Calculated properties

1. H₃CO–Si(O)–CH₂–Si–H dimer: Quantum ESPRESSO (PBE, equivalent core) Si 2p shift of the right atom 0.54 eV
2. −1.5% strained surface of H–Si–Si(O)(O)–F dimers: Quantum ESPRESSO (PBE, equivalent core) Si 2p shift of the right atom 3.36 eV